Calculations on Ba₃Ca in Cmmm with PET-OMat-S (machine-learned potential) yield a lowest optical phonon at the zone centre (negative if imaginary) of 24.80 cm⁻¹.
With SevenNet-0 (machine-learned potential), we obtain for TiNbO₄ in C2/m a lowest optical phonon at the zone centre (negative if imaginary) of 76.08 cm⁻¹.
Calculations on CdI2-type silicon disulfide (+1% uniaxial strain along [11-20]) with PET-OMat-S+D3(BJ) (machine-learned potential) yield a lowest optical phonon at the zone centre (negative if imaginary) of 227.6 cm⁻¹.
Calculations on HgAlN3O6 in R3 with MACE-MPA-0 (machine-learned potential) yield a lowest optical phonon at the zone centre (negative if imaginary) of 25.91 cm⁻¹.